Calculated properties

crystal  space group  theory  result
LaZn2Sb  P4/mmm  GGA-PBEsol  unit cell volume 91.18 Å³; number of formula units Z 1; volume per atom 22.80 Å³
CuCd5  P4/mmm, tetragonal  GGA-PBEsol  cell volume V 113.1 Å³; number of atoms in the cell 6
MoSeTe  Cm, monoclinic  PET-OMAD-S+D3(BJ) (machine-learned potential)  unit cell volume (Z = 8) 499.3 Å³
ordered Sn0.2Si0.8C  Cm, monoclinic  GFN1-xTB (tight binding)  cell volume 232.0 Å³; number of atoms in the cell 20
Mg2PtAl6  P-3m1, trigonal  r²SCAN  unit cell volume (Z = 1) 159.6 Å³
Ba4CuAuSb2  P4/mmm  r²SCAN  cell volume (Z = 1) 281.0 Å³
NbN  Fm-3m, cubic  GGA-PBE  volume of the unit cell (8 atoms) 87.35 Å³
LiNiO2  I41/amd  r²SCAN  unit cell volume 264.3 Å³; number of formula units Z 8
CsRb3Ir2Sb4  Amm2, orthorhombic  r²SCAN  cell volume V 785.3 Å³; number of formula units Z 2; volume per atom 39.27 Å³
Sr2PaO4  Pbam  r²SCAN+rVV10  unit cell volume (14 atoms) 228.9 Å³
PbSrCrBiSe6  F-43m, cubic  GGA-PBE  cell volume V (Z = 4) 1142 Å³
MgMoRuIr  F-43m, cubic  LDA  unit cell volume 228.2 Å³; number of formula units Z 4
AgTe3  Im-3m, cubic  rev-vdW-DF2  unit cell volume 227.5 Å³; number of formula units Z 2
LaTaAsO  P4/nmm  MACE-MPA-0 (machine-learned potential)  unit cell volume 152.6 Å³; number of formula units Z 2; volume per atom 19.08 Å³
Zr3PtGa5  P-62m, hexagonal  r²SCAN  volume of the unit cell (Z = 1) 156.3 Å³
Pb8Te  I4/mmm, tetragonal  GGA-PBEsol  cell volume 539.2 Å³; number of formula units Z 2